Compound  Space group  Method  Result
B<sub>2</sub>C<sub>3</sub>LaTh<sub>2</sub>  P2/m, monoclinic  r2SCAN+rVV10  cell volume V 132.2 Å³; number of atoms in the cell 8
Ba2AgSbO5  Cmmm  DFT (r2SCAN)  unit-cell volume (18 atoms) 291.1 Å³
Cu<sub>2</sub>MgSe<sub>4</sub>Sn  I-4, tetragonal  DFT (r2SCAN)  unit cell volume 384.0 Å³; number of atoms in the cell 16
SeTe<sub>2</sub>  R3m, rhombohedral  PET-OMat-S+D3(BJ) (machine-learned potential)  volume of the unit cell (hexagonal axes, Z = 3) 264.7 Å³
CoRu<sub>2</sub>S<sub>6</sub>  Pca2<sub>1</sub>, orthorhombic  r2SCAN+rVV10  volume of the unit cell (Z = 8) 1046 Å³; volume per atom 14.53 Å³
NbAl3  P4/mmm  DFT-LDA  unit cell volume (4 atoms) 63.96 Å³; volume per atom 15.99 Å³
ILuO  P4/ncc, tetragonal  r2SCAN+rVV10  volume of the unit cell 1431 Å³; number of formula units Z 20; volume per atom 23.85 Å³
MoS<sub>4</sub>Se<sub>2</sub>Sn<sub>2</sub>  C2/m, monoclinic  r2SCAN+rVV10  unit cell volume 413.2 Å³; number of formula units Z 2; volume per atom 22.96 Å³
Ge<sub>2</sub>Ir<sub>2</sub>Pr  P4/nmm, tetragonal  DFT (r2SCAN)  conventional cell volume 184.4 Å³; number of formula units Z 2
CuIn<sub>2</sub>Ni  P2/m, monoclinic  MACE-MPA-0 (machine-learned potential)  unit cell volume 220.1 Å³; number of formula units Z 3; volume per atom 18.34 Å³
NbSSe  P6<sub>3</sub>mc, hexagonal  DFT-LDA  unit cell volume (6 atoms) 119.1 Å³
MgBi2O6  C2/m  DFT (PBEsol)  unit cell volume 215.9 Å³; number of atoms in the cell 18; volume per atom 12.00 Å³
tetragonal C<sub>2</sub>Sr  I4/mmm, tetragonal  DFT (PBEsol)  cell volume 112.0 Å³; number of formula units Z 2
C<sub>4</sub>H<sub>12</sub>F<sub>6</sub>N<sub>2</sub>Si  C2/c, monoclinic  r2SCAN+rVV10  unit cell volume (Z = 4) 830.0 Å³
CNaPTi<sub>2</sub>  P4mm, tetragonal  MACE-MPA-0 (machine-learned potential)  unit-cell volume (Z = 1) 96.68 Å³
VPd7  I4/mmm  DFT (r2SCAN)  unit cell volume 233.8 Å³; number of atoms in the cell 16
Nb<sub>2</sub>O<sub>7</sub>W  I-4m2, tetragonal  DFT (r2SCAN)  cell volume V (Z = 2) 269.0 Å³; volume per atom 13.45 Å³
LiSr2LaSe4  P2/m  DFT (r2SCAN)  unit cell volume 230.5 Å³; number of formula units Z 1; volume per atom 28.81 Å³
Ag<sub>2</sub>BrF  Amm2, orthorhombic  PET-MAD-S 1.6 (machine-learned potential)  unit cell volume (8 atoms) 157.4 Å³
CHfZr  Imma, orthorhombic  DFT (r2SCAN)  volume of the unit cell 406.8 Å³; number of atoms in the cell 24
Au<sub>3</sub>FrP<sub>2</sub>Rb<sub>2</sub>  R-3m, rhombohedral  r2SCAN+rVV10  cell volume V (hexagonal axes, Z = 3) 701.3 Å³
ZnSnO3  C2/m  PET-OMat-S (machine-learned potential)  unit cell volume 255.7 Å³; number of formula units Z 4
Ni<sub>2</sub>PdV<sub>2</sub>  P4/mbm, tetragonal  DFT (r2SCAN)  unit cell volume 125.5 Å³; number of formula units Z 2
Cr<sub>2</sub>HfInK<sub>2</sub>S<sub>8</sub>  C2/m, monoclinic  DFT (r2SCAN)  unit cell volume (Z = 2) 688.2 Å³; volume per atom 24.58 Å³